Simulation summary

Within PBEsol, the Mg-Zr-In compound Mg₂ZrIn [P4/mmm] is found to have a mean ρ_0 × λ over crystal directions of 17.69 10⁻¹⁶ Ω m², a basal-plane ρλ of 17.97 10⁻¹⁶ Ω m², a product of resistivity and electron mean free path along the c direction of 17.17 10⁻¹⁶ Ω m², a Hill-averaged Poisson ratio of 0.227, an aggregate compressional wave velocity V_P of 5.160 km/s and a S-wave velocity of the polycrystalline material of 3.066 km/s.
Within PBEsol, trigonal barium disilicide [P-3m1] ((11-20)-plane biaxial strain: -2.25%, cell clamped out of plane) (remark: doubtful) is found to have a mean ρ_0 × λ over crystal directions of 18.84 10⁻¹⁶ Ω m².
Within PBEsol, the W-Ir-Co compound W₂IrCo [I4/mmm] (in the unit cell of W₂IrRh) is found to have a mean ρ_0 × λ over crystal directions of 8.478 10⁻¹⁶ Ω m², a basal-plane ρλ of 8.022 10⁻¹⁶ Ω m² and a product of resistivity and electron mean free path along the c direction of 9.568 10⁻¹⁶ Ω m².
ScCd2 [P6/mmm] was studied in PBEsol, where its mean ρ_0 × λ over crystal directions equals 10.24 10⁻¹⁶ Ω m², its basal-plane ρλ equals 13.87 10⁻¹⁶ Ω m², its product of resistivity and electron mean free path along the c direction equals 6.718 10⁻¹⁶ Ω m², its Hill-averaged Poisson ratio equals 0.274, its aggregate compressional wave velocity V_P equals 4.176 km/s and its S-wave velocity of the polycrystalline material equals 2.332 km/s.
Within PBEsol, BaYPt2 [P4/mmm] is found to have a mean ρ_0 × λ over crystal directions of 15.24 10⁻¹⁶ Ω m², a basal-plane ρλ of 13.15 10⁻¹⁶ Ω m², a product of resistivity and electron mean free path along the c direction of 22.31 10⁻¹⁶ Ω m², a Hill-averaged Poisson ratio of 0.336, an aggregate compressional wave velocity V_P of 3.232 km/s and a S-wave velocity of the polycrystalline material of 1.606 km/s.